According to DFT-r2SCAN, monoclinic Y(SeO3)F (P2_1/c) has an elastic constant (C11) of 212 GPa, an elastic constant (C12) of 34.6 GPa, an elastic constant (C13) of 32.3 GPa, an elastic constant (C22) of 123 GPa, an elastic constant (C23) of 32.9 GPa and an elastic constant (C33) of 132 GPa.

At the GW (G₀W₀@r²SCAN) level, trigonal Sc2Ge2O5 (P-3m1) shows a calculated band gap of 1.56 eV.

According to r²SCAN+rVV10, N39H31Si30 glass (mass density 2.412 g cm⁻³) (remark: a learned potential made the glass) has an electronic dielectric constant of 3.85 and a static dielectric constant of 7.36.

According to r²SCAN+rVV10, P3221 SiO2(01-11) on Fm-3m BaF2(110) has a shortest distance across of 1.61 Å.